Task: estimate the hybrid DFT (HSE06) result for the La_Ca–Y_Ca center in fluorite CaF₂ (remark: the host may rearrange around La_Ca–Y_Ca(-1)).
Answer: total magnetization for charge state q = -1 1 μ_B